compound & symmetry & theory & bulk modulus in HSE06 [GPa] & shear modulus in HSE06 [GPa] & Young's modulus in HSE06 [GPa] & mean sound speed [km/s] & shear modulus of the softest plane and direction [GPa] \\
\hline
ordered ZnSe0.5S0.5 & P-4m2, tetragonal & HSE06+D3 & 75 & 32 & 84 & 2.866 & 19.1 \\